DFT results

r2SCAN predicts that La_{Al}–Cu_{i} in α-alumina has a binding energy Eb ((La_{Al}-Cu_{i})^••• from La_{Al}^× + Cu_{i}^•••, positive means attraction) of 0.42 eV and a binding energy Eb ((La_{Al}-Cu_{i})^• from La_{Al}^× + Cu_{i}^•, positive means attraction) of 0.34 eV.
HSE06 gives As_{N}–Sc_{Ga} in α-gallium nitride a binding energy Eb (Fermi energy at the valence band edge, positive means attraction) of -0.01 eV, a binding energy Eb (Fermi energy at mid-gap, positive means attraction) of -0.15 eV, a binding energy Eb (Fermi energy at the conduction band edge, positive means attraction) of -0.15 eV and a binding energy Eb (neutral defects, positive means attraction) of -0.15 eV.
PBE0 gives Ca_{Zr}–La_{Zr} in monoclinic zirconia (space group P21/c) (remark: the host may rearrange around Ca_Zr–La_Zr(-1); the host may rearrange around Ca_Zr(0)) a binding energy Eb ((Ca_{Zr}-La_{Zr})′ from Ca_{Zr}^× + La_{Zr}′, positive means attraction) of 0.73 eV.